Simulation summary

interface between ErSi and Si(110), with Te segregation; r2SCAN with HSE06 band edges (remark: this method failed its lab check; 4f levels left out); electron barrier: 0.51 eV; hole barrier: 0.61 eV
Pd₂Ca₂Ge₃ in Cmcm, orthorhombic; r²SCAN; mean energy of a set of vacancies: 1.25 eV